First-principles data

According to DFT (r2SCAN), Au₃Ge₄ (space group C2/m) has a ħω_p of 5.44 eV, a Fermi-surface rms average of vF of 8.34 ×10⁵ m/s, a ρ0 × λ of 14.7 ×10⁻¹⁶ Ω m², a minimum plasma energy ħω_p of 5.00 eV, a largest principal plasma frequency of 5.82 eV and a product of resistivity and electron mean free path along the most favourable axis of 13.6 ×10⁻¹⁶ Ω m².
At the DFT (r2SCAN) level, Sc₂NiAl₈ (space group P4/mmm) shows an average volume per atom of 16.4 Å³ per atom.
At the r²SCAN+rVV10 with HSE06 band edges level, a film of rhombohedral AgScO₂(0001) on rhombohedral MgPSe₃(0001) shows a valence band offset (AgScO₂ relative to MgPSe₃) of 2.02 eV and a conduction band offset (AgScO₂ relative to MgPSe₃) of 2.54 eV.
According to r²SCAN+rVV10, ZnIn₄P₄S (space group R3m) has a formation enthalpy of -0.44 eV atom⁻¹.
At the r²SCAN+U level, LiPuSnCl₆ (space group P-31c) shows an energy above the hull (EAH) of 43 meV per atom and a crystal density of 3.93 g cm⁻³.
According to DFT (r2SCAN), TiGeO₄ (space group I-4m2) has an avg. Bader vol. (Ti) of 7.0 Å^3, an avg. Bader vol. (Ge) of 6.2 Å^3 and an avg. Bader vol. (O) of 13.2 Å^3.
At the DFT (PBEsol) level, ScBi₂SbS₆ (space group P1) shows a direction-averaged optical dielectric constant of 11.30 and a zero-frequency electronic refractive index (directional average) of 3.362.
At the r²SCAN+rVV10 shifted to the HSE06 gap level, ZrP₂S₈ (space group P-4n2) shows a calculated absorption onset relative to the band gap of 0.44 eV, a photon energy hν at the 10 per micron onset of direct absorption of 3.60 eV, an α at 589 nm (direct transitions only) of 0.00 per μm and a theoretical maximum power conversion efficiency of a 0.5 μm thick solar cell from direct absorption of 7.2 %.